Q: What does r2SCAN+U give for tetragonal MnCrSnO6 [P42nm]?
A: The one-dimensional rms displacement of Mn atoms at 0 K is 0.034 Å, the one-dimensional rms displacement of Cr atoms at 0 K is 0.035 Å, the one-dimensional rms displacement of Sn atoms at 0 K is 0.030 Å and the one-dimensional rms displacement of O atoms at 0 K is 0.052 Å.

Q: What does r2SCAN+SOC give for electrons in TaCoSi [Pnma] (remark: The undoped crystal's own electrons and holes change the coefficient by 10 μV/K or more up to 10²¹ per cm³ at 300 K, up to 10²¹ at 600 K and up to 10²¹ at 900 K, and the second set's often at heavier doping and lower temperature too. Those values, of which some even have their sign reversed, hang on the overlap, and on giving electrons and holes the same relaxation time. HSE06 gives these bands no gap)?
A: The S at carrier concentration 1e+18 cm⁻³ and T = 300 K is 8 μV K⁻¹, the S at carrier concentration 1e+19 cm⁻³ and T = 300 K is 8 μV K⁻¹, the S at carrier concentration 1e+20 cm⁻³ and T = 300 K is 6 μV K⁻¹ and the S at carrier concentration 1e+21 cm⁻³ and T = 300 K is -16 μV K⁻¹.

Q: What does r2SCAN meta-GGA give for a random substitutional alloy of Co0.767Ni0.233Al [Pm-3m]?
A: The site-averaged size of the atomic-sphere spin moment on cobalt is 0.68 Bohr magnetons and the site-averaged size of the atomic-sphere spin moment on nickel is 0.22 Bohr magnetons.

Q: What does r2SCAN+rVV10 with HSE06 band edges give for P on Si's site in AgCuCdSiTe4 [I-4]?
A: The emission FWHM at room temperature for electron capture in charge state +1 is 0.21 eV.

Task: estimate the r2SCAN+U result for tetragonal CrSnSbO6 [P42nm].
Answer: 298 K rms displacement ⟨u_c²⟩^(1/2) of oxygen atoms 0.060 Å and u_rms,⊥c(O, 298 K) 0.075 Å

Task: estimate the r2SCAN+SOC result for hole-type charge carriers in tetragonal K2Li(NH2)3 [P42/m] (remark: The holes are so heavy that they may hop rather than move in bands, which the calculation assumes).
Answer: S at carrier concentration 1e+18 cm⁻³ and T = 900 K 850 μV K⁻¹, S at carrier concentration 1e+19 cm⁻³ and T = 900 K 651 μV K⁻¹, S at carrier concentration 1e+20 cm⁻³ and T = 900 K 453 μV K⁻¹ and S at carrier concentration 1e+21 cm⁻³ and T = 900 K 254 μV K⁻¹

Task: estimate the r2SCAN+rVV10 result for AlB2 (10-11) on a monoclinic Al2O3 (100) substrate.
Answer: smallest cross-interface atomic separation 1.94 Å and interface dipole (ID) 1.10 eV

Q: What does r2SCAN meta-GGA give for CaIr2Ge2 [P4/nmm]?
A: The interband part of Im ε(ω) at a photon energy of 3 eV is 9.9 and the interband part of Im ε(ω) at a photon energy of 5 eV is 6.0.

Q: What does r2SCAN with HSE06 band edges give for C on O's site in Li2GeO3 [Cmc21] (site 4a at 0 0.37 0.86, in the growth that favours it most) (remark: further charges may be stable)?
A: The formation energy in the 0 charge state with the Fermi level at the valence band maximum is 4.58 eV, the formation energy in the -1 charge state with the Fermi level at the valence band maximum is 7.60 eV and the formation energy in the -2 charge state with the Fermi level at the valence band maximum is 12.57 eV.

Q: What does r2SCAN meta-GGA give for hexagonal La3CdAlS7 [P63] (remark: signs depend on the cell's orientation)?
A: The linear electrooptic coefficient r13 (electronic only) is 0.06 pm/V, the linear electrooptic coefficient r51 (electronic only) is 0.06 pm/V, the linear electrooptic coefficient r41 (electronic only) is 0.00 pm/V and the linear electrooptic coefficient r33 (electronic only) is 0.08 pm/V.

Q: What does r2SCAN meta-GGA give for Cu7Ag [Pmmm]?
A: The CIELAB lightness L* is 85, the a* (CIELAB colour) is 1, the b* is 9 and the chroma C* is 9.

Q: What does r2SCAN with HSE06 band edges give for O_i in ν-samarium borate (remark: further charges may be stable)?
A: The emission FWHM at room temperature for electron capture in charge state -1 is 0.92 eV.

Q: What does r2SCAN+SOC give for orthorhombic Mo2PdSi3 [Amm2]?
A: The calculated bandgap is 0.0 eV.

Q: What does r2SCAN with HSE06 band edges give for N_O in rhombohedral ordered PbZr0.5Ti0.5O3 [R3m] (9b lattice site, (x, y, z) = (0.18, 0.82, 0.8), growth limit where this defect forms most easily)?
A: The formation energy in the +2 charge state with the Fermi level at the valence band maximum is 0.99 eV, the formation energy in the 0 charge state with the Fermi level at the valence band maximum is 3.58 eV and the formation energy in the -1 charge state with the Fermi level at the valence band maximum is 4.62 eV.

Q: What does r2SCAN+U give for CrTiWO6 [P42nm]?
A: The elastic constant C11 is 317 GPa, the elastic constant C12 is 212 GPa, the elastic constant C13 is 174 GPa, the elastic constant C33 is 433 GPa, the elastic constant C44 is 128 GPa and the elastic constant C66 is 230 GPa.

Task: estimate the HSE06 hybrid DFT result for La_Hg in trigonal ordered Mg0.5Hg0.5S [P3m1].
Answer: E(0/+1) - E_VBM 1.71 eV and E_CBM - E(0/+1) 0.02 eV

Task: estimate the r2SCAN meta-GGA result for monoclinic Ni8PdPt6 [C2/m].
Answer: E_form -0.1 eV per atom

Q: What does an optimally tuned hybrid with spin-orbit coupling give for In4AsP3 [Amm2]?
A: The calculated bandgap is 1.1 eV.

Q: What does r2SCAN meta-GGA give for monoclinic La2TeO5 [P21/c]?
A: The formation energy relative to the convex hull is 92 meV per atom, the cohesive energy Ec is 5.79 eV per atom, the mass density is 6.29 g/cc and the heat of formation with spin-orbit effects included is -2.738 eV per atom.

Task: estimate the EAM (force field) result for monoclinic FePdNi [C2/m] (remark: doubtful: it relaxed to a cell whose proportions differ from the given one's by over 8%).
Answer: Voigt–Reuss–Hill shear modulus 38.53 GPa, Young's modulus E in the Hill approximation 106.6 GPa, Poisson's ratio (Voigt–Reuss–Hill average) 0.384, vL (polycrystal) 4.588 km/s, polycrystalline shear wave velocity 1.993 km/s and θD from the mean sound velocity 287.9 K

Task: estimate the r2SCAN meta-GGA result for monoclinic CaTbGe3 [P21/m].
Answer: bulk modulus 60 GPa

Task: estimate the GGA-PBEsol result for rhombohedral Co3BeSi4 [R-3m].
Answer: E_form -0.5 eV per atom

Q: What does r2SCAN meta-GGA give for tetragonal Ba2MgF6 [I4/mmm]?
A: The electron Fröhlich coupling constant is 5.34, the electron polaron binding energy is 225 meV, the electron effective mass including polaronic renormalisation is 3.3 m₀ and the mean LO phonon frequency ωLO is 39 meV.

Task: estimate the r2SCAN meta-GGA result for monoclinic Ag7Zn3 [C2/m].
Answer: DOS(EF) 0.27 per eV per atom

Task: estimate the r2SCAN+DMFT at 600 K with a fixed double counting result for tetragonal VMn7C [P4/mmm] (double counting: fixed, bands: r2scan, kelvin: 600).
Answer: magnetic-ion PDOS normalized to the total DOS at the poorer DMFT gap edge (0 when the gap is absent or determined by a wide band) 0.00 %

Task: estimate the r2SCAN meta-GGA result for tetragonal TaVCo2 [P4/mmm].
Answer: V quadrupolar coupling constant CQ (absolute value) 1.08 MHz, max. NQR freq. (V) 0.231 MHz, electric field gradient (EFG) Vzz at cobalt nuclei -0.26 ×10²¹ V/m², asymmetry parameter of the electric field gradient at Co 0.00, Co quadrupolar coupling constant CQ (absolute value) 2.61 MHz and max. NQR freq. (Co) 0.559 MHz

Q: What does r2SCAN meta-GGA give for monoclinic La4O2TeS3 [Cm]?
A: The direction-averaged optical dielectric constant is 6.321 and the orientationally averaged refractive index in the long-wavelength limit is 2.514.

Q: What does r2SCAN meta-GGA give for monoclinic La6Co2In [C2/m]?
A: The bulk resistivity times mean free path along the axis where the product is largest is 30.3 ×10⁻¹⁶ Ω m².

Task: estimate the r2SCAN+rVV10 result for Cs2Pb2Se3 [C2/c].
Answer: calculated direct band gap with SOC 1.18 eV

Q: What does r2SCAN+SOC give for electrons in CsBO2 [R-3c]?
A: The S at carrier concentration 1e+18 cm⁻³ and T = 300 K is -414 μV K⁻¹, the S at carrier concentration 1e+19 cm⁻³ and T = 300 K is -222 μV K⁻¹ and the S at carrier concentration 1e+20 cm⁻³ and T = 300 K is -73 μV K⁻¹.

Task: estimate the r2SCAN+rVV10 result for monoclinic CuNi2Te3 [P21/m].
Answer: Te 5p orbital occupancy per atom 4.3 and band center ε_5p − EF of occupied Te states -3.57 eV

Q: What does r2SCAN meta-GGA give for tetragonal LaIrSi3 [I4mm]?
A: The La 5d orbital occupancy per atom is 2.3, the band center ε_5d − EF of occupied La states is -3.45 eV, the La 4f orbital occupancy per atom is 0.2, the band center ε_4f − EF of occupied La states is -2.02 eV, the Ir 5d orbital occupancy per atom is 8.1 and the band center ε_5d − EF of occupied Ir states is -3.73 eV.